DFT results

Within r²SCAN+rVV10, Sr2As (Fm-3m, no. 225) is found to have an E_coh per atom of 3.39 eV per atom and a density ρ of 4.11 g/cm^3.
Within r²SCAN+rVV10, HI (C2/c, no. 15) is found to have an E_coh per atom of 1.89 eV per atom, a density ρ of 3.82 g/cm^3 and a spin-orbit-corrected formation energy per atom of 0.021 eV per atom. Measurements on HI (phase not stated) find a density of 3.58 g/cm³ (corrected to 0 K).